Computed values

(B,Mg)O_x-inserted amorphous SiO2/HfO2 (inserted cations: 50% B, 50% Mg)
functional: r2SCAN
remark: a learned potential made the glass
thickness increase: 1.83 Å
excess energy per cation over the crystalline oxide: 0.090 eV